DFT results

According to PBE+D3(BJ), WTiS3Se [P3m1] has a unit-cell volume of 111.0 Å³ and a number of formula units Z of 1.